{"formula": "CaGa2Se4", "sg": "P-42m", "xc": "DFT (LDA)", "lowest zone-center optical phonon frequency (negative if imaginary) [cm⁻¹]": 59.12}
{"formula": "MnCoSi₂", "sg": "P2₁", "xc": "DFT-PBEsol", "shear modulus [GPa]": 134, "E-modulus [GPa]": 337}
{"formula": "Sc6AsP2Se3", "sg": "C2/m", "xc": "DFT-r2SCAN", "shear modulus [GPa]": 62.7, "E-modulus [GPa]": 153, "Poisson's ratio": 0.22, "calculated density [g/cm^3]": 4.47, "B [GPa]": 91.7, "elastic anisotropy index Aᵁ": 0.35}
{"formula": "Ba2Au4InGa3", "sg": "P-4m2", "xc": "DFT-r2SCAN", "absorption cross section per unit volume of a small sphere in water from 400 to 700 nm [μm²/μm³]": 23, "absorption cross section per unit volume of a small sphere in water from 700 to 1350 nm [μm²/μm³]": 4.8}
{"formula": "Pnma PtGe(001) on P21/m In6S7(100)", "xc": "r²SCAN+rVV10", "minimum interfacial distance [Å]": 2.23, "interface dipole barrier [eV]": 0.239}
{"formula": "NiAl₂S₄", "sg": "C2/m", "case": "lattice fixed to that of NiCr₂S₄", "xc": "DFT-r2SCAN", "DOS within ~0.2 eV of EF [states/eV per atom]": 0.415}
{"formula": "Nb₃Co₄Ga₂", "sg": "P3̄m1", "xc": "DFT-r2SCAN", "absorption cross section per unit volume of a small sphere in water from 400 to 700 nm [μm²/μm³]": 7.4, "absorption cross section per unit volume of a small sphere in water from 700 to 1350 nm [μm²/μm³]": 3.1}
{"formula": "BaSb₂Al₂O₇", "sg": "R32", "case": "+2.4% uniaxial strain parallel to [112̄0]", "xc": "DFT-HSE06", "computed VBM–CBM gap [eV]": 4.46}